r2SCAN with HSE06 band edges run on tetragonal TiSrO3 (I4/mcm), F-on-O substitution, lattice site 8h, frac. coords 0.23 0.73 0, in the growth limit where the defect forms most readily (remark: further charges may be stable; By its imaginary polar vibration the perfect crystal would distort at 0 K, and these numbers are for the undistorted form) finished: formation energy at the VBM for charge state +1 = -3.24 eV, formation energy at the VBM for charge state 0 = 0.15 eV
HSE06 hybrid DFT run on 4H-SiC (P6_3mc), complex of a P-on-Si substitution and a P-on-C substitution finished: (2+/0) defect level above the top of the valence band = 2.46 eV, (2+/0) defect level below the bottom of the conduction band = 0.68 eV
r2SCAN0 run on tetragonal Pb3O4, at the r2SCAN geometry finished: calculated bandgap = 3.01 eV [experiment: band gap 2.25 eV (red lead)]
r2SCAN meta-GGA run on AgYS2 (P3m1) finished: single-crystal elastic constant C11 = 111 GPa, single-crystal elastic constant C12 = 46.0 GPa, single-crystal elastic constant C13 = 45.9 GPa, single-crystal elastic constant C33 = 95.8 GPa, single-crystal elastic constant C44 = 6.6 GPa, single-crystal elastic constant C14 = 0.8 GPa
r2SCAN meta-GGA run on Eu3PaO6 (R-3) finished: magnetic moment = 2.00 Bohr magnetons per atom
DFT (PBEsol) run on post-perovskite MgGeO3 (Cmcm), Fe substituting for Ge, 25% Fe finished: total spin magnetic moment of the cell = 2 Bohr magnetons, largest local magnetic moment (spin contribution) = 1.592 Bohr magnetons
r2SCAN+rVV10 with HSE06 band edges run on TeSe (P1), As-on-Se substitution, under growth conditions most conducive to the defect, on the 1a site at (0.73, 0.77, 0.84) (remark: further charges may be stable) finished: formation energy at the VBM for charge state +2 = 1.12 eV, formation energy at the VBM for charge state +1 = 0.76 eV, formation energy at the VBM for charge state -1 = 0.90 eV
r2SCAN+rVV10 with HSE06 band edges run on P-MoCu2S4, F-on-S substitution, at the allowed chemical potentials that minimize its formation energy finished: formation energy at the VBM for charge state +1 = 0.54 eV, formation energy at the VBM for charge state 0 = 1.51 eV, formation energy at the VBM for charge state -1 = 3.52 eV